Calculated properties

With DFT (r2SCAN), we obtain for TiCoCuAl [Pmm2] a volume of the unit cell (4 atoms) of 51.78 Å³.

With DFT (r2SCAN), we obtain for HfTi2Nb2C4As [R-3m] a volume of the conventional unit cell (hexagonal axes, 60 atoms) of 735.0 Å³.

Calculations on HfSn3S7Te [P3m1] with r2SCAN+rVV10 yield a unit cell volume (12 atoms) of 287.5 Å³.

With DFT-PBE, we obtain for Rb2WCl6 [Fm-3m] (remark: doubtful) a volume of the conventional unit cell (Z = 4) of 1057 Å³.

Calculations on NbWSe3Te [P3m1] with HSE06+D3(BJ) yield a unit cell volume (Z = 1) of 123.9 Å³.

Calculations on Ti5Rh3 [Im-3m] with WC yield a unit cell volume (Z = 2) of 235.4 Å³.

With rev-vdW-DF2, we obtain for MoReS4 [P-6m2] a cell volume of 106.0 Å³, a number of formula units Z of 1 and a volume per atom of 17.67 Å³.

Calculations on Mg2CdAs2 [P63mc] with DFT (r2SCAN) yield a cell volume (10 atoms) of 244.0 Å³.

Calculations on Rb3Fe2CoF9 [P4/mmm] with PBE+U yield a unit cell volume (Z = 1) of 225.9 Å³.

With PET-OMat-S+D3(BJ) (machine-learned potential), we obtain for HfCl2IBr [Pc] a unit-cell volume of 326.1 Å³, a number of formula units Z of 2 and a volume per atom of 32.61 Å³.

Calculations on Li2SiS3 [Cc] with r2SCAN+rVV10 yield a unit-cell volume (24 atoms) of 460.1 Å³.

Calculations on ordered Sn0.5Ge0.5Se0.5Te0.5 [Cm] with SevenNet-l3i5 (machine-learned potential) yield a unit cell volume of 455.1 Å³ and a number of atoms in the cell of 16.

Calculations on Li5Tl2 [R-3m] with DFT-PBE yield a unit cell volume (hexagonal axes) of 397.1 Å³, a number of formula units Z of 3 and a volume per atom of 18.91 Å³.

Calculations on SrCaSn2O6 [P4/mmm] with MACE-MPA-0 (machine-learned potential) yield a unit-cell volume of 136.7 Å³ and a number of formula units Z of 1.

Calculations on LaB4C4 [P-6m2] with PET-MAD-S 1.6 (machine-learned potential) yield a volume of the unit cell of 116.0 Å³, a number of formula units Z of 1 and a volume per atom of 12.89 Å³.

Calculations on LiAgZnGeO4 [Pc] with hybrid DFT (HSE06) yield a cell volume (16 atoms) of 198.2 Å³ and a volume per atom of 12.39 Å³.